Computed values

MACE-MPA-0 (machine-learned potential) gives tetragonal Fe2InSi in P4/mmm (with the lattice vectors of Fe2AlSi) a G_Hill of 149.7 GPa, an aggregate Young's modulus Y (VRH) of 395.4 GPa, a single-crystal elastic constant C11 of 495.4 GPa, a single-crystal elastic constant C12 of 276.1 GPa, a single-crystal elastic constant C13 of 313.4 GPa and a single-crystal elastic constant C33 of 506.4 GPa.

PET-OMAD-S (machine-learned potential) predicts that Sc2CuIn3 in P3m1 has a G_Hill of 38.67 GPa, an aggregate Young's modulus Y (VRH) of 98.78 GPa, a single-crystal elastic constant C11 of 135.0 GPa, a single-crystal elastic constant C12 of 71.44 GPa, a single-crystal elastic constant C13 of 42.11 GPa and a single-crystal elastic constant C33 of 100.4 GPa.

PET-OMat-S (machine-learned potential) predicts that rock salt YTe in Fm-3m has a G_Hill of 15.72 GPa, an aggregate Young's modulus Y (VRH) of 43.37 GPa, a single-crystal elastic constant C11 of 144.7 GPa, a single-crystal elastic constant C12 of 17.71 GPa, a single-crystal elastic constant C44 of 2.72 GPa and a VRH Poisson's ratio of 0.380.

PET-MAD-S 1.6+D3(BJ) (machine-learned potential) gives orthorhombic Li4CuNCl2 in Immm a G_Hill of 27.03 GPa, an aggregate Young's modulus Y (VRH) of 66.65 GPa, a VRH Poisson's ratio of 0.233, a polycrystalline longitudinal sound velocity of 5.693 km s⁻¹, a transverse elastic wave velocity in the polycrystal of 3.359 km s⁻¹ and a ΘD (elastic) of 446.6 K.

PET-OMat-S (machine-learned potential) predicts that PdNiIn4 in P4/mmm has a G_Hill of 26.26 GPa, an aggregate Young's modulus Y (VRH) of 70.36 GPa, a single-crystal elastic constant C11 of 107.8 GPa, a single-crystal elastic constant C12 of 55.36 GPa, a single-crystal elastic constant C13 of 56.23 GPa and a single-crystal elastic constant C33 of 106.7 GPa.

PET-OMat-S (machine-learned potential) predicts that trigonal MoCo3Si5 in P3m1 has a G_Hill of 77.95 GPa, an aggregate Young's modulus Y (VRH) of 201.1 GPa, a single-crystal elastic constant C11 of 258.7 GPa, a single-crystal elastic constant C12 of 99.05 GPa, a single-crystal elastic constant C13 of 112.8 GPa and a single-crystal elastic constant C33 of 267.4 GPa.

MACE-MPA-0 (machine-learned potential) predicts that tetragonal Ti3TaRu3Co in P4mm has a G_Hill of 73.92 GPa, an aggregate Young's modulus Y (VRH) of 198.6 GPa, a single-crystal elastic constant C11 of 337.8 GPa, a single-crystal elastic constant C12 of 131.5 GPa, a single-crystal elastic constant C13 of 167.6 GPa and a single-crystal elastic constant C33 of 295.1 GPa.

PBEsol gives monoclinic Na2ZnPbSeS3 in Cm a G_Hill of 6.86 GPa, an aggregate Young's modulus Y (VRH) of 19.24 GPa, a VRH Poisson's ratio of 0.402, a polycrystalline longitudinal sound velocity of 3.273 km s⁻¹ and a transverse elastic wave velocity in the polycrystal of 1.323 km s⁻¹.

PET-OMat-S (machine-learned potential) predicts that LuNi4Al in F-43m has a G_Hill of 57.13 GPa, an aggregate Young's modulus Y (VRH) of 151.9 GPa, a single-crystal elastic constant C11 of 208.4 GPa, a single-crystal elastic constant C12 of 118.8 GPa, a single-crystal elastic constant C44 of 67.26 GPa and a VRH Poisson's ratio of 0.330.

PET-MAD-S 1.6 (machine-learned potential) gives tetragonal Ru4AuGa5 in P4/mmm a G_Hill of 65.44 GPa, an aggregate Young's modulus Y (VRH) of 173.6 GPa, a single-crystal elastic constant C11 of 266.0 GPa, a single-crystal elastic constant C12 of 114.2 GPa, a single-crystal elastic constant C13 of 113.9 GPa and a single-crystal elastic constant C33 of 286.9 GPa.

PET-MAD-S 1.6 (machine-learned potential) predicts that YZn2AlGa in Pma2 (2 + 2 superlattice) has a G_Hill of 41.70 GPa, an aggregate Young's modulus Y (VRH) of 106.7 GPa, a VRH Poisson's ratio of 0.279, a polycrystalline longitudinal sound velocity of 4.833 km s⁻¹, a transverse elastic wave velocity in the polycrystal of 2.676 km s⁻¹ and a ΘD (elastic) of 338.4 K.

PET-OMAD-S (machine-learned potential) predicts that tetragonal SrSc4Ga5 in P4/mmm has a G_Hill of 27.65 GPa, an aggregate Young's modulus Y (VRH) of 72.91 GPa, a single-crystal elastic constant C11 of 74.49 GPa, a single-crystal elastic constant C12 of 64.84 GPa, a single-crystal elastic constant C13 of 58.17 GPa and a single-crystal elastic constant C33 of 92.10 GPa.

PET-OMat-S (machine-learned potential) predicts that hexagonal Ti6AuAs2 in P-62m has a G_Hill of 54.59 GPa, an aggregate Young's modulus Y (VRH) of 144.1 GPa, a single-crystal elastic constant C11 of 213.2 GPa, a single-crystal elastic constant C12 of 108.3 GPa, a single-crystal elastic constant C13 of 100.8 GPa and a single-crystal elastic constant C33 of 164.1 GPa.

SevenNet-0 (machine-learned potential) gives rhombohedral Fe5Al2 in R-3m a G_Hill of 52.68 GPa, an aggregate Young's modulus Y (VRH) of 140.5 GPa, a single-crystal elastic constant C11 of 222.2 GPa, a single-crystal elastic constant C12 of 85.81 GPa, a single-crystal elastic constant C13 of 91.65 GPa and a single-crystal elastic constant C33 of 297.6 GPa.

SevenNet-l3i5 (machine-learned potential) gives cubic Cr4CoRh in F-43m a G_Hill of 77.55 GPa, an aggregate Young's modulus Y (VRH) of 206.4 GPa, a single-crystal elastic constant C11 of 295.6 GPa, a single-crystal elastic constant C12 of 157.3 GPa, a single-crystal elastic constant C44 of 83.76 GPa and a VRH Poisson's ratio of 0.331.